r²SCAN+rVV10 gives FrLaHgTe3 [Cmcm] a volume of the conventional unit cell of 955.7 Å³ and a number of formula units Z of 4.
PBE gives cubic FeBiO3 a volume of the conventional unit cell of 57.97 Å³, a number of atoms in the cell of 5 and a volume per atom of 11.59 Å³.
r²SCAN+D3(BJ) gives 4H-SnS2 [P63mc] a volume of the conventional unit cell of 137.8 Å³ and a number of atoms in the cell of 6.
GFN1-xTB (tight binding) predicts that zinc-blende GaN [F-43m] has a volume of the conventional unit cell (Z = 4) of 103.3 Å³ and a volume per atom of 12.92 Å³.